crystal	space group	theory	remark	result
Ga$_{2}$Al$_{4}$FeSc$_{2}$	I4/mmm, tetragonal	SevenNet-l3i5 (machine-learned potential)	-	volume of the unit cell (Z = 2) 309.8 Å³; volume per atom 17.21 Å³
MgAgZn	I4mm	PET-OMAD-S (machine-learned potential)	-	cell volume V (Z = 2) 98.71 Å³; volume per atom 16.45 Å³
Ag3AsSe3	R3c	r²SCAN+rVV10	-	cell volume V (hexagonal axes, 42 atoms) 963.5 Å³; volume per atom 22.94 Å³
Bi4GeTe6S	P-3m1	HSE06+D3	-	volume of the conventional unit cell 359.0 Å³; number of atoms in the cell 12; volume per atom 29.92 Å³
FeMnN$_{2}$	F$\bar{4}$3m, cubic	r²SCAN	-	unit cell volume 690.6 Å³; number of formula units Z 16; volume per atom 10.79 Å³
epsilon-SnCu$_{3}$	Pmmn, orthorhombic	PET-OMat-S (machine-learned potential)	-	unit cell volume (Z = 2) 115.8 Å³
barium oxide (BaO)	P6$_{3}$/mmc, hexagonal	r²SCAN	-	cell volume (8 atoms) 167.5 Å³
Zn3WN4	I-42m	HISS	-	unit-cell volume (Z = 2) 193.0 Å³
NbWS4	Amm2	GFN1-xTB (tight binding)	doubtful: it relaxed to a cell whose proportions differ from the given one's by over 8%	unit cell volume (Z = 2) 197.5 Å³; volume per atom 16.46 Å³
CrWVO6	P-421m	GGA-PBEsol	-	cell volume V (18 atoms) 184.7 Å³
Ag$_{2}$Cu$_{3}$Rh	Amm2, orthorhombic	r²SCAN	-	unit cell volume (Z = 2) 166.2 Å³; volume per atom 13.85 Å³
La3ScS4	Pm-3m	r²SCAN	-	conventional cell volume 192.3 Å³; number of atoms in the cell 8; volume per atom 24.04 Å³